Calculated properties

r2SCAN+rVV10 gives an orthorhombic CsO(013)/cubic RbH(100) stack a work of separation of 0.0909 J/m², a shortest distance across of 3.56 Å and an interface dipole of 0.0433 eV.
r2SCAN+rVV10 gives a tetragonal YSi₂(001)/cubic ZnTe(110) stack, coincidence cell 2 (remark: this method failed a lab check: work of separation) a work of separation of 0.517 J/m².